The (101) surface plane of tetragonal Mn₃Ge (space group I4/mmm) (outermost layer a half-occupied layer of Mn, subsurface Ge and, on the other side, outermost layer a half-occupied layer of Mn, subsurface Mn and Mn) was studied in r2SCAN, where its azimuthally averaged mean surface stress (tensile > 0) equals 0.0 N/m.